Computed values

With r²SCAN, we obtain for PtAg2Hg2Cu3 (space group Pmmm) (remark: doubtful: the cell and its end members may not have kept one structure) an alloy formation enthalpy from the Pmmm parent compounds PtHg<sub>4</sub>Cu<sub>3</sub> and PtAg<sub>4</sub>Cu<sub>3</sub> of -27.69 meV per atom.